DFT results

* Ni4CaS2O6 (space group P-3m1): GGA-PBEsol (remark: doubtful) unit cell volume (13 atoms) 157.9 Å³, volume per atom 12.14 Å³